formula; symmetry; functional; lowest zone-center optical phonon frequency (negative if imaginary) [cm⁻¹]
WMo2Ru; No. 225; PET-OMAD-S (machine-learned potential); 66.53